Formula & Space group & Method & Result \\
\hline
Pt₅Ba₇ & C2/m, #12 & DFT-r2SCAN & E_hull 35 meV per atom; E_coh 4.33 eV per atom; density of states at the Fermi level 0.49 per eV per atom; bare linear specific-heat coefficient γb 13.9 mJ/(mol K²); density ρ 7.55 g/cc; SOC-corrected formation energy -0.707 eV per atom \\
IrTeSe & P3m1, #156 & r2SCAN+rVV10 & E_hull 96 meV per atom; E_coh 4.55 eV per atom; density of states at the Fermi level 0.65 per eV per atom; bare linear specific-heat coefficient γb 4.59 mJ/(mol K²); density ρ 10.04 g/cc; SOC-corrected formation energy -0.288 eV per atom \\
Zr₆Hf₃N & Cmc2₁, #36 & DFT-r2SCAN & E_hull 24 meV per atom; E_coh 6.21 eV per atom; density of states at the Fermi level 0.67 per eV per atom; bare linear specific-heat coefficient γb 15.8 mJ/(mol K²); density ρ 8.60 g/cc; SOC-corrected formation energy -0.414 eV per atom \\
GaPd₂Ca₈ & Cm, #8 & DFT-r2SCAN & E_hull 86 meV per atom; E_coh 2.86 eV per atom; density of states at the Fermi level 0.58 per eV per atom; bare linear specific-heat coefficient γb 15.0 mJ/(mol K²); density ρ 2.95 g/cc \\